Calculated properties

Formula; Symmetry; Method; Result
SrNiSi; P4/nmm; HSE06 hybrid DFT; conventional cell volume (Z = 2) 142.9 Å³
manganese disilicide; P4/mmm; PET-OMat-S (machine-learned potential); volume of the unit cell (Z = 1) 39.94 Å³
WMoSe₄; P6̄m2; LDA+SOC; unit cell volume (6 atoms) 116.8 Å³
NaCoAs; P4/nmm; DFT (PBE); "unit cell volume 106.9 Å³; number of atoms in the cell 6; volume per atom 17.82 Å³"